Simulation summary

We ran r²SCAN on Y₂Ni₃PtGa₄ (P4̄m2) and found that its states at Fermi level with spin-orbit coupling is 0.58 per eV per atom.

We ran r2SCAN with spin–orbit coupling on ZnSO4 (Cmcm) and found that its r2SCAN gap with the coupling is 4.54 eV.

We ran r2SCAN+rVV10 shifted to the HSE06 gap on ordered Mg₀.₅Cd₀.₅Se (P3m1) and found that its refractive index at long wavelengths is 2.26, its electronic permittivity is 5.12, its refractive index at 589 nm is 2.43, its birefringence at long wavelengths is 0.013, its birefringence at 589 nm is 0.009 and its onset of direct absorption at 1 per μm is 2.40 eV.

We ran r2SCAN+rVV10 on K₂InNpBr₈ (P2/m) and found that its magnetisation is 0.11 T.

We ran r2SCAN with spin–orbit coupling on holes in Be5Te3Se2 (I-4m2) and found that its highest power factor over relaxation time (with a coefficient of at least 100 microvolt per K, 300 K) is 3.0 ×10¹⁰ W/(m K² s) and its highest power factor over relaxation time (with a coefficient of at least 100 microvolt per K, 600 K) is 15 ×10¹⁰ W/(m K² s).

We ran r2SCAN+rVV10 on monoclinic ScAl₃N₄(010) [wurtzite (11-20)] grown on cubic cadmium sulfide (110) and found that its work of separation is 0.988 J/m², its shortest distance across is 2.23 Å and its interface dipole is -0.995 eV.

When Sc₅Ag₄Cd (P4/mmm) is calculated with r²SCAN, the density is 6.280 g/cm³, the mean distance to the nearest neighbour is 2.960 Å, the lattice constant a is 3.435 Å, the lattice constant c is 17.22 Å and the mean distance from the Cd site to its 8 nearest neighbours is 3.062 Å.

When Sc₃Co₂ZnIn₃ (P6̄) is calculated with r²SCAN, the formation energy is -0.38 eV/atom.